Calculated properties

With DFT (r2SCAN), we obtain for hexagonal Ba7SiO4(BO3)3Br [P63mc] a field gradient Vzz (Si) of -0.74 ×10²¹ V/m², a field gradient's asymmetry (Si) of 0.00, a field gradient Vzz (B) of 2.57 ×10²¹ V/m², a field gradient's asymmetry (B) of 0.17, a quadrupole coupling size (B) of 2.52 MHz and a highest NQR line (B) of 1.27 MHz.
Calculations on tetragonal BaZn2In2 [P4/nmm] with DFT (r2SCAN) yield a field gradient Vzz (Ba) of 3.68 ×10²¹ V/m², a field gradient's asymmetry (Ba) of 0.00, a quadrupole coupling size (Ba) of 21.0 MHz and a highest NQR line (Ba) of 10.5 MHz.
With DFT (r2SCAN), we obtain for orthorhombic Y2Ni9Al [Cmmm] a field gradient Vzz (Y) of 7.37 ×10²¹ V/m², a field gradient's asymmetry (Y) of 0.08, a field gradient Vzz (Al) of 3.07 ×10²¹ V/m², a field gradient's asymmetry (Al) of 0.69, a quadrupole coupling size (Al) of 10.9 MHz and a highest NQR line (Al) of 3.03 MHz.
Calculations on orthorhombic Cs2CaCl3F [Immm] with r2SCAN+rVV10 yield a field gradient Vzz (Cs) of 3.14 ×10²¹ V/m², a field gradient's asymmetry (Cs) of 0.49, a quadrupole coupling size (Cs) of 0.260 MHz, a highest NQR line (Cs) of 0.054 MHz, a field gradient Vzz (Ca) of -4.78 ×10²¹ V/m² and a field gradient's asymmetry (Ca) of 0.08.
Calculations on SnVO(PO4) [P-1] with r2SCAN+U yield a field gradient Vzz (Sn) of -28.5 ×10²¹ V/m², a field gradient's asymmetry (Sn) of 0.43, a field gradient Vzz (V) of -6.66 ×10²¹ V/m², a field gradient's asymmetry (V) of 0.14, a quadrupole coupling size (V) of 8.37 MHz and a highest NQR line (V) of 1.79 MHz.
With r2SCAN+U, we obtain for monoclinic Fr2NaVF6 [C2/m] a field gradient Vzz (Na) of -0.024 ×10²¹ V/m², a field gradient's asymmetry (Na) of 0.47, a quadrupole coupling size (Na) of 0.061 MHz and a highest NQR line (Na) of 0.032 MHz.
With DFT (r2SCAN), we obtain for monoclinic Ba4Bi3SbO12 [C2/m] a field gradient Vzz (Sb) of -1.16 ×10²¹ V/m², a field gradient's asymmetry (Sb) of 0.08, a quadrupole coupling size (Sb) of 15.2 MHz and a highest NQR line (Sb) of 4.56 MHz.
With DFT (r2SCAN), we obtain for hexagonal Y3RhPtIn3Ge [P-6] a field gradient Vzz (Y) of -1.79 ×10²¹ V/m², a field gradient's asymmetry (Y) of 0.76, a field gradient Vzz (Rh) of 5.59 ×10²¹ V/m², a field gradient's asymmetry (Rh) of 0.00, a field gradient Vzz (In) of 12.1 ×10²¹ V/m² and a field gradient's asymmetry (In) of 0.01.
With DFT (r2SCAN), we obtain for orthorhombic YSc5Mg6 [Immm] a field gradient Vzz (Y) of -0.63 ×10²¹ V/m² and a field gradient's asymmetry (Y) of 0.40.
With DFT (r2SCAN), we obtain for CaLa3Zn3 [Cmmm] a field gradient Vzz (Ca) of -2.33 ×10²¹ V/m², a field gradient's asymmetry (Ca) of 0.39, a quadrupole coupling size (Ca) of 2.30 MHz and a highest NQR line (Ca) of 0.485 MHz.
With r2SCAN+rVV10, we obtain for triclinic C20H24N2O6 [P-1] a field gradient Vzz (N) of -7.38 ×10²¹ V/m², a field gradient's asymmetry (N) of 0.11, a quadrupole coupling size (N) of 3.65 MHz and a highest NQR line (N) of 2.83 MHz.
Calculations on trigonal MnInMoF6 [P-31c] with r2SCAN+U yield a field gradient Vzz (Mn) of 2.44 ×10²¹ V/m², a field gradient's asymmetry (Mn) of 0.00, a quadrupole coupling size (Mn) of 19.4 MHz, a highest NQR line (Mn) of 5.83 MHz, a field gradient Vzz (In) of -1.79 ×10²¹ V/m² and a field gradient's asymmetry (In) of 0.00.
With r2SCAN+rVV10, we obtain for triclinic C16H28MnN10O10 [P-1] a field gradient Vzz (Mn) of -2.10 ×10²¹ V/m², a field gradient's asymmetry (Mn) of 0.93, a quadrupole coupling size (Mn) of 16.8 MHz and a highest NQR line (Mn) of 4.49 MHz.
Calculations on orthorhombic Ba4AsS2 [Cmcm] with r2SCAN+rVV10 yield a field gradient Vzz (As) of -8.83 ×10²¹ V/m², a field gradient's asymmetry (As) of 0.74, a quadrupole coupling size (As) of 66.4 MHz, a highest NQR line (As) of 36.1 MHz, a field gradient Vzz (S) of -0.23 ×10²¹ V/m² and a field gradient's asymmetry (S) of 0.99.
Calculations on CdI2-type HfTe2 with r2SCAN+rVV10 yield a field gradient Vzz (Hf) of -10.0 ×10²¹ V/m², a field gradient's asymmetry (Hf) of 0.00, a quadrupole coupling size (Hf) of 819 MHz, a highest NQR line (Hf) of 175 MHz, a field gradient Vzz (Te) of -2.66 ×10²¹ V/m² and a field gradient's asymmetry (Te) of 0.00.
Calculations on tetragonal Ti3Co2Al [P4/mmm] with DFT (r2SCAN) yield a field gradient Vzz (Co) of 0.86 ×10²¹ V/m², a field gradient's asymmetry (Co) of 0.00, a quadrupole coupling size (Co) of 8.70 MHz, a highest NQR line (Co) of 1.86 MHz, a field gradient Vzz (Al) of -0.70 ×10²¹ V/m² and a field gradient's asymmetry (Al) of 0.00.